Task: estimate the MS-B86bl result for FeIn$_{4}$ (space group Im-3m, no. 229).
Answer: net magnetization 0.39 μ_B/atom

Task: estimate the r2SCAN result for Co2PtSb6 (space group P-31m).
Answer: electric field gradient (EFG) V$_{zz}$ at cobalt nuclei 1.85 ×10²¹ V/m², EFG asymmetry (Co) 0.00, magnitude of C$_{Q}$(Co) 18.8 MHz, highest NQR transition frequency for Co 4.03 MHz, electric field gradient (EFG) V$_{zz}$ at antimony nuclei 22.8 ×10²¹ V/m² and EFG asymmetry (Sb) 0.50

Q: What does r2SCAN give for Hf2Ni3Rh3 (space group Pmmm)?
A: The heat of formation is -0.65 eV atom⁻¹.

Q: What does HSE06 give for ZnGaGeN$_{3}$ (space group C222$_{1}$, no. 20)?
A: The net magnetization is 0.00 μ_B/atom.

Task: estimate the r2SCAN+rVV10 result for NiPtBi (space group P-3m1, no. 164).
Answer: calculated E$_{g}$^SOC 0.00 eV

Q: What does r2SCAN give for MgIr2Al3 (space group Cmmm)?
A: The calculated E$_{g}$^SOC is 0.00 eV.

Task: estimate the r2SCAN+rVV10 result for Sr3Sc2HfAs6 (space group C2/m).
Answer: N(E$_{F}$) 0.40 per eV per atom

Task: estimate the HSE06 result for Lu substituting for Nb in β-Nb2C (space group P-31m) (1 in 18).
Answer: electronic DOS in a window of about ±0.4 eV centered on the Fermi energy 0.400 states/eV per atom

Task: estimate the PET-OMat-S (machine-learned potential) result for neutral antisite Ge on the Si sublattice ($\mathrm{Ge_{Si}}$) in Zr$_{4}$GeSi (space group P4/mcc, no. 124) (24-atom supercell, referenced to the pure elements).
Answer: formation enthalpy 0.18 eV

Task: estimate the r2SCAN result for TaPtAl (space group F-43m) (at 600 K).
Answer: frequency at 50% cumulative lattice thermal conductivity 78 cm^-1 and frequency at 90% cumulative lattice thermal conductivity 119 cm^-1

Q: What does PET-MAD-S 1.6 (machine-learned potential) give for Mo$_{2}$W$_{5}$ (space group R-3m, no. 166)?
A: The lowest q = 0 optical phonon frequency ν$_{opt}$ (minus sign if imaginary) is 121.5 cm^-1.

Task: estimate the r2SCAN result for CaCu$_{6}$Au$_{6}$ (space group Immm, no. 71).
Answer: number of 3d electrons per copper atom in filled states 9.8, centre of gravity of the occupied Cu 3d states with respect to the Fermi energy -2.69 eV, number of 5d electrons per gold atom in filled states 9.8 and centre of gravity of the occupied Au 5d states with respect to the Fermi energy -4.63 eV

Task: estimate the r2SCAN+rVV10 result for AgMgInSe$_{3}$ (space group Cm, no. 8).
Answer: D$_{calc}$ 4.94 g/cm³, energy relative to competing phases 24 meV atom⁻¹ and cohesive energy E$_{c}$ 3.41 eV atom⁻¹

Q: What does r2SCAN give for YTa$_{2}$Al$_{4}$ (space group I4/mmm, no. 139)?
A: The Bader volume averaged over Y sites is 15.7 Å3, the Bader volume averaged over Ta sites is 21.0 Å3 and the Bader volume averaged over Al sites is 17.7 Å3.

Q: What does r2SCAN give for Sr2Pt3InSi4 (space group P-4m2)?
A: The B$_{0}$ is 114 GPa.

Q: What does r2SCAN give for weberite-type Gd$_{3}$NbO$_{7}$ (space group C222$_{1}$, no. 20)?
A: The VB1–VB2 splitting in the spin channel of the VBM is 0.03 eV.

Q: What does r2SCAN give for marcasite FeS$_{2}$?
A: The average self-force constant of Fe is 296 N/m and the average self-force constant of S is 232 N/m.

Q: What does r2SCAN+rVV10 give for hexagonal Ti(0001) grown on β-ZrMo$_{2}$O$_{8}$(20-1)?
A: The minimum distance across the interface d$_{min}$ is 1.93 angstrom and the interfacial dipole is -0.789 eV.

Task: estimate the r2SCAN result for the (100) half-Heusler ErPtBi surface (terminated by Pt over ErBi and, on the other side, terminated by ErBi over Pt).
Answer: averaged surface energy E$_{surf}$ 1.25 J m⁻² and mean tensile surface stress τ (in-plane average) 0.2 N/m

Q: What does r2SCAN give for BiGa(SeO$_{3}$)$_{3}$ (space group P2$_{1}$2$_{1}$2$_{1}$, no. 19)?
A: The electron effective mass is 3.30 m0.

Q: What does r2SCAN+U give for LiFeO2 (space group Pna21)?
A: The mean vibrational wavenumber of the Li sublattice is 406 cm^-1, the mean vibrational wavenumber of the Fe sublattice is 269 cm^-1 and the mean vibrational wavenumber of the O sublattice is 435 cm^-1.

Task: estimate the CHGNet 0.3.0 (machine-learned potential) result for LaOsSbO$_{6}$ (space group P312, no. 149) (remark: without LO-TO splitting).
Answer: highest phonon wavenumber at q = 0 (without LO–TO splitting) 527 cm^-1

Task: estimate the PBEsol result for Sr$_{2}$YLuAg$_{2}$Se$_{6}$ (space group Cm, no. 8) (remark: doubtful).
Answer: average high-frequency dielectric constant 8.267 and long-wavelength refractive index n$_{∞}$ averaged over polarisation directions 2.875

Task: estimate the r2SCAN result for TiVAl (space group P6$_{3}$/mmc, no. 194).
Answer: bare plasma frequency ω$_{pl}$ 0.84 eV, RMS Fermi velocity 1.05 ×10⁵ m/s, bulk resistivity × electron mean free path 85.2 ×10⁻¹⁶ Ω m², lowest plasma frequency ω$_{p}$ 0.83 eV, largest principal plasma frequency 0.87 eV and figure of merit ρλ along the optimal transport axis 79.3 ×10⁻¹⁶ Ω m²